Simulation summary

tetragonal intermetallic SrMgIn3 (space group I-4m2) was studied in r²SCAN, where its cell volume equals 279.5 Å³ and its number of formula units Z equals 2.
Within MACE-MPA-0 (machine-learned potential), Al4PAsSb2 (space group Cm) is found to have a unit cell volume of 408.1 Å³, a number of formula units Z of 2 and a volume per atom of 25.51 Å³.
Within GGA-PBEsol, orthorhombic intermetallic TaRh (space group Pnma) is found to have a volume of the unit cell of 125.0 Å³, a number of atoms in the cell of 8 and a volume per atom of 15.62 Å³.
Within r2SCAN+rVV10, Pb3VO4(PO4) (space group R3m) is found to have a cell volume V (hexagonal axes) of 540.5 Å³, a number of atoms in the cell of 39 and a volume per atom of 13.86 Å³.
orthorhombic Cu4TiTe2S2 (space group Fmm2) was studied in AM05, where its conventional cell volume equals 719.1 Å³ and its number of formula units Z equals 4.
Within GGA-PBE, Sr3BrF5 (space group Cmcm) is found to have a cell volume (36 atoms) of 655.6 Å³ and a volume per atom of 18.21 Å³.
TiCu2Be3 (space group P6/mmm) was studied in GGA-PBEsol, where its cell volume V (Z = 1) equals 63.84 Å³.
Within GGA-PBE, triclinic Cs4H4SeS3O16 (space group P1) is found to have a volume of the unit cell of 514.4 Å³, a number of atoms in the cell of 28 and a volume per atom of 18.37 Å³.
Within PET-MAD-S 1.6 (machine-learned potential), Sn2SSe (space group R-3m) is found to have a cell volume (hexagonal axes) of 312.5 Å³, a number of formula units Z of 3 and a volume per atom of 26.04 Å³.
tetragonal Sb2Se (space group P4/nmm) was studied in HSE06+D3(BJ), where its cell volume (Z = 2) equals 147.2 Å³.
Within PET-OMAD-S (machine-learned potential), Ca3Zn4P4 (space group Immm) is found to have a unit cell volume (Z = 2) of 401.4 Å³.
tetragonal Al2TeS (space group P4/mmm) was studied in PET-OMat-S (machine-learned potential), where its conventional cell volume equals 87.22 Å³ and its number of formula units Z equals 1.